Simulation summary

Task: estimate the r²SCAN result for Ba2IrCrO6 (Fm-3m) (remark: another spin order may be lower).
Answer: magnetic moment per formula unit 1.0 μB

Task: estimate the HSE06+D3(BJ)-ATM result for Nb2TiMoO8 (Cm) (remark: not the ground state).
Answer: magnetic moment per formula unit 2.53 μB

Task: estimate the r²SCAN result for BePdSe2 (P42/mmc).
Answer: magnetic moment per formula unit 0.00 μB

Task: estimate the PBEsol result for SrFePt (Imma) (remark: another spin order may be lower).
Answer: magnetic moment per formula unit 2.63 μB

Task: estimate the r²SCAN result for Sc5In3 (R-3m).
Answer: magnetic moment per formula unit 0.00 μB

Q: What does LDA give for Pt3Ni3Cd2 (Pmmm) (remark: another spin order may be lower)?
A: The magnetic moment per formula unit is 1.69 μB.

Task: estimate the r²SCAN+D4 result for ZrAs3 (P21/m).
Answer: magnetic moment per formula unit 0.00 μB

Q: What does r²SCAN give for LiMn2Se2S (Cc)?
A: The magnetic moment per formula unit is 9.0 μB.

Q: What does r²SCAN give for K2PdAs2 (Cmcm)?
A: The magnetic moment per formula unit is 0.00 μB.

Q: What does r²SCAN+rVV10 give for BaReO3Cl3 (R3)?
A: The magnetic moment per formula unit is 0.00 μB.

Q: What does r²SCAN+rVV10 give for AcBi2 (P21/c)?
A: The magnetic moment per formula unit is 0.00 μB.

Task: estimate the HSE06 result for BaSr2V2O8 (R-3m).
Answer: magnetic moment per formula unit 0.00 μB

Q: What does WC give for CoPd (P4/mmm)?
A: The magnetic moment per formula unit is 2.23 μB.

Task: estimate the r²SCAN result for YTa2N4 (Pnma).
Answer: magnetic moment per formula unit 0.00 μB

Task: estimate the r²SCAN result for MoN (Cmce).
Answer: magnetic moment per formula unit 0.00 μB

Task: estimate the r²SCAN result for WB2 (Pmmn).
Answer: magnetic moment per formula unit 0.00 μB

Task: estimate the r²SCAN result for KFeS2 (I-4m2).
Answer: magnetic moment per formula unit 0.00 μB

Q: What does PBEsol give for Rh4Co (I4/mmm) (remark: another spin order may be lower)?
A: The magnetic moment per formula unit is 1.85 μB.

Task: estimate the r²SCAN result for Li3CuAl2O4F2 (R-3m).
Answer: magnetic moment per formula unit 0.00 μB

Q: What does r²SCAN give for LaPd2 (Pnma)?
A: The magnetic moment per formula unit is 0.00 μB.

Task: estimate the r²SCAN-L result for NpS2 (P4/nmm) (remark: another spin order may be lower).
Answer: magnetic moment per formula unit 3.60 μB

Q: What does LDA give for MnAs (P63/mmc)?
A: The magnetic moment per formula unit is 2.23 μB.

Task: estimate the r²SCAN result for Gd2NbO5 (C2/m).
Answer: magnetic moment per formula unit 0.00 μB

Q: What does r²SCAN give for Gd2OsO7 (Cc)?
A: The magnetic moment per formula unit is 0.00 μB.